DFT results

According to r2SCAN+rVV10, TiAl(101) on Ta-ended TaN(10−12) (tungsten carbide structure) has a spacing of 1.91 Å.

According to r2SCAN+rVV10, TiN(001) on TiO2(110) (brookite structure) has a spacing of 1.96 Å.

At the r2SCAN+rVV10 level, the HfO2 (100) (polar orthorhombic hafnia type)/NiAl (110) interface shows a spacing of 1.80 Å.

At the r2SCAN+rVV10 level, the olivine-structured BeAl2O4 (101)/Al (111) interface shows a spacing of 1.21 Å.

According to r2SCAN+rVV10, TiN(001) on OsB2(110) (ruthenium diboride structure) has a spacing of 1.69 Å.

According to r2SCAN+rVV10, the paratellurite-structured TeO2 (100)/TiAl (101) interface (remark: the interface didn't stay intact) has a spacing of 0.41 Å.

According to r2SCAN+rVV10, the rhombohedral perovskite-structured LaAlO3 (10−10)/In (101) interface has a spacing of 2.21 Å.

According to r2SCAN+rVV10, RuAl(110) on AlF3(01−12) (rhombohedral trifluoride structure) has a spacing of 2.15 Å.

According to r2SCAN+rVV10, Pd(001) on LiNbO3(11−20) (lithium niobate structure) has a spacing of 1.90 Å.

According to r2SCAN+rVV10, the BaO-terminated cubic perovskite-structured BaZrO3 (001)/Ta (110) interface has a spacing of 2.44 Å.

According to r2SCAN+rVV10, Ta(110) on AlF3(01−12) (rhombohedral trifluoride structure) has a spacing of 1.62 Å.